Computed values

Q: What does r2SCAN give for CoNi6Pd (space group P4/mmm)?
A: The formation energy relative to the convex hull is 29 meV/atom, the cohesive energy E_c is 4.57 eV/atom, the total density of states (TDOS) at E_F is 0.95 per eV per atom, the unrenormalised electronic heat capacity coefficient is 17.84 mJ/(mol K²) and the mass density is 9.62 g/cm^3.

Task: estimate the r2SCAN+rVV10 result for As4Ga4HgSe (space group R3m).
Answer: molar heat capacity at constant volume at 50 K 80 J/(mol K), molar heat capacity at constant volume at 100 K 156 J/(mol K), molar heat capacity at constant volume at 200 K 217 J/(mol K), molar heat capacity at constant volume at 298 K 234 J/(mol K), molar heat capacity at constant volume at 600 K 245 J/(mol K) and molar heat capacity at constant volume at 1000 K 248 J/(mol K)

Task: estimate the r2SCAN result for MnCo7 (space group Fm-3m).
Answer: formation energy relative to the convex hull 58 meV/atom, cohesive energy E_c 4.54 eV/atom, total density of states (TDOS) at E_F 0.69 per eV per atom, unrenormalised electronic heat capacity coefficient 13.12 mJ/(mol K²) and mass density 8.70 g/cm^3

Task: estimate the PBEsol+DMFT result for CsCl-type RhSm.
Answer: γ_el 4.240 mJ/(mol K²)

Q: What does r2SCAN give for ordered Ti3Ga0.25Al0.75 (space group Pmmm)?
A: The formation energy relative to the convex hull is 51 meV/atom, the cohesive energy E_c is 4.62 eV/atom, the total density of states (TDOS) at E_F is 0.99 per eV per atom, the unrenormalised electronic heat capacity coefficient is 9.32 mJ/(mol K²) and the mass density is 4.52 g/cm^3.

Task: estimate the PBEsol+DMFT result for Cu2PdTe6 (space group P-31m) (+0.5% (0001) biaxial strain).
Answer: γ_el 10.602 mJ/(mol K²)

Task: estimate the r2SCAN result for A15 Mo3Al (space group Pm-3n).
Answer: formation energy relative to the convex hull 0.0 meV/atom, cohesive energy E_c 5.38 eV/atom, total density of states (TDOS) at E_F 0.43 per eV per atom, unrenormalised electronic heat capacity coefficient 4.08 mJ/(mol K²) and mass density 8.64 g/cm^3
In the lab, it shows a density of 8.2 g/cm³.

Q: What does r2SCAN give for MgMoRh6 (space group P4/mmm)?
A: The formation energy relative to the convex hull is 0.0 meV/atom, the cohesive energy E_c is 5.28 eV/atom, the total density of states (TDOS) at E_F is 0.81 per eV per atom, the unrenormalised electronic heat capacity coefficient is 15.36 mJ/(mol K²) and the mass density is 10.87 g/cm^3.

Q: What does r2SCAN+rVV10 give for LaSe2Sr (space group R-3m)?
A: The formation energy relative to the convex hull is 48 meV/atom, the cohesive energy E_c is 5.18 eV/atom, the total density of states (TDOS) at E_F is 0.44 per eV per atom, the unrenormalised electronic heat capacity coefficient is 4.16 mJ/(mol K²) and the mass density is 5.51 g/cm^3.

Task: estimate the PBEsol+DMFT result for C2Cr2NNb (space group Amm2).
Answer: γ_el 4.794 mJ/(mol K²)

Task: estimate the PBEsol+DMFT result for AuRu2Sc3 (space group P4/mmm) (remark: doubtful: differences from other cells or methods may come from unequal k-meshes, smearings or other settings).
Answer: γ_el 7.866 mJ/(mol K²)

Q: What does PBEsol give for Ca3MgO (space group Pm-3m) (remark: doubtful)?
A: The mean linear expansion coefficient α at room temperature is 21.58 ppm/K, the heat-capacity-weighted average of the mode Grüneisen parameters at room temperature is 1.715 and the C_P(T = 300 K) is 123.10 J/(mol K).

Q: What does r2SCAN give for cubic Ge2In2O7?
A: The molar heat capacity at constant volume at 50 K is 31 J/(mol K), the molar heat capacity at constant volume at 100 K is 79 J/(mol K), the molar heat capacity at constant volume at 200 K is 157 J/(mol K), the molar heat capacity at constant volume at 298 K is 202 J/(mol K), the molar heat capacity at constant volume at 600 K is 251 J/(mol K) and the molar heat capacity at constant volume at 1000 K is 265 J/(mol K).

Q: What does r2SCAN give for Ir3Sn2Sr (space group P6/mmm)?
A: The formation energy relative to the convex hull is 89 meV/atom, the cohesive energy E_c is 5.30 eV/atom, the total density of states (TDOS) at E_F is 0.40 per eV per atom, the unrenormalised electronic heat capacity coefficient is 5.58 mJ/(mol K²), the mass density is 12.27 g/cm^3 and the E_form (SOC) is -0.324 eV/atom.

Task: estimate the r2SCAN result for LaMg5Ni2 (space group Immm).
Answer: formation energy relative to the convex hull 39 meV/atom, cohesive energy E_c 2.84 eV/atom, total density of states (TDOS) at E_F 0.63 per eV per atom, unrenormalised electronic heat capacity coefficient 11.84 mJ/(mol K²) and mass density 3.79 g/cm^3

Q: What does r2SCAN+U give for Li6Ni5O10 (space group P-1)?
A: The formation energy relative to the convex hull is 70 meV/atom, the total density of states (TDOS) at E_F is 0.19 per eV per atom, the unrenormalised electronic heat capacity coefficient is 9.2 mJ/(mol K²) and the mass density is 4.42 g/cm^3.

Q: What does PET-MAD, harmonic, at constant volume, on a structure that the potential relaxed and DFT didn't give for B2S2Se (space group C2/c)?
A: The constant-volume heat capacity C_V at 298 K (MLIP, harmonic approximation) is 89.0 J/(mol K).

Task: estimate the r2SCAN result for Ce4PaO10 (space group I4/mmm).
Answer: formation energy relative to the convex hull 15 meV/atom, cohesive energy E_c 7.21 eV/atom, total density of states (TDOS) at E_F 0.60 per eV per atom, unrenormalised electronic heat capacity coefficient 21.3 mJ/(mol K²), mass density 7.79 g/cm^3 and E_form (SOC) -3.839 eV/atom

Q: What does r2SCAN give for AsCSe2Y4 (space group P2/m)?
A: The formation energy relative to the convex hull is 37 meV/atom, the cohesive energy E_c is 5.67 eV/atom, the total density of states (TDOS) at E_F is 0.24 per eV per atom, the unrenormalised electronic heat capacity coefficient is 4.48 mJ/(mol K²) and the mass density is 5.57 g/cm^3.

Task: estimate the r2SCAN result for GeTiY (space group I4/mmm).
Answer: molar heat capacity at constant volume at 50 K 18.6 J/(mol K), molar heat capacity at constant volume at 100 K 47.7 J/(mol K), molar heat capacity at constant volume at 200 K 66.3 J/(mol K), molar heat capacity at constant volume at 298 K 70.8 J/(mol K), molar heat capacity at constant volume at 600 K 73.8 J/(mol K) and molar heat capacity at constant volume at 1000 K 74.4 J/(mol K)

Q: What does r2SCAN give for B36CCa3Si9 (space group R3m)?
A: The molar heat capacity at constant volume at 50 K is 20 J/(mol K), the molar heat capacity at constant volume at 100 K is 118 J/(mol K), the molar heat capacity at constant volume at 200 K is 392 J/(mol K), the molar heat capacity at constant volume at 298 K is 642 J/(mol K), the molar heat capacity at constant volume at 600 K is 1009 J/(mol K) and the molar heat capacity at constant volume at 1000 K is 1137 J/(mol K).

Task: estimate the PBEsol+DMFT result for VNi5As (space group P4/mmm).
Answer: γ_el 32.767 mJ/(mol K²)

Task: estimate the PBEsol+DMFT result for AgBaCuO4Sr (space group Pmmm) (sheared by +3.6% between the [100] and [001] axes).
Answer: γ_el 2.216 mJ/(mol K²)

Task: estimate the r2SCAN+U result for F6MgMn2 (space group R-3).
Answer: molar heat capacity at constant volume at 50 K 35.1 J/(mol K), molar heat capacity at constant volume at 100 K 92.7 J/(mol K), molar heat capacity at constant volume at 200 K 162.9 J/(mol K), molar heat capacity at constant volume at 298 K 191.7 J/(mol K), molar heat capacity at constant volume at 600 K 215.1 J/(mol K) and molar heat capacity at constant volume at 1000 K 221.4 J/(mol K)

Task: estimate the r2SCAN result for Ag2AuCa6N (space group P2_1/c).
Answer: formation energy relative to the convex hull 60 meV/atom, cohesive energy E_c 3.17 eV/atom, total density of states (TDOS) at E_F 0.30 per eV per atom, unrenormalised electronic heat capacity coefficient 7.1 mJ/(mol K²), mass density 4.14 g/cm^3 and E_form (SOC) -0.529 eV/atom

Task: estimate the r2SCAN, harmonic result for Nb3Si (space group I-4).
Answer: upper-to-lower edge frequency ratio of the lowest phonon band gap (r2SCAN, 1 if no gap) 1.4, r2SCAN zero-point vibrational energy 39.1 meV/atom and r2SCAN vibrational entropy at 298 K 114.8 J/(mol K)

Task: estimate the r2SCAN+rVV10 result for LiMnO4·3H2O (space group P6_3mc).
Answer: S_vib at 50 K 18 J/(mol K), S_vib at 100 K 61 J/(mol K), S_vib at 200 K 152 J/(mol K), S_vib at 298 K 230 J/(mol K), S_vib at 600 K 405 J/(mol K) and S_vib at 1000 K 556 J/(mol K)

Q: What does PBEsol+DMFT give for AgCu3Pt6Ti2 (space group Cm)?
A: The γ_el is 13.18 mJ/(mol K²).

Task: estimate the PBEsol+DMFT result for ordered Sr0.5Ca0.5RuO3 (space group P4/mmm) (same cell size and shape as SrCaSn2O6).
Answer: γ_el 47.790 mJ/(mol K²)

Q: What does PBEsol+DMFT give for YTiN (space group P4/nmm)?
A: The γ_el is 6.603 mJ/(mol K²).

Q: What does r2SCAN+U give for CrKO8S2 (space group P-3)?
A: The S_vib at 50 K is 18 J/(mol K), the S_vib at 100 K is 61 J/(mol K), the S_vib at 200 K is 145 J/(mol K), the S_vib at 298 K is 214 J/(mol K), the S_vib at 600 K is 373 J/(mol K) and the S_vib at 1000 K is 511 J/(mol K).
Experimentally, CrKO8S2 (trigonal) has a standard entropy of 240 J/(mol K).

Q: What does PBEsol+DMFT give for Mo2ZnC (space group R-3m)?
A: The γ_el is 8.332 mJ/(mol K²).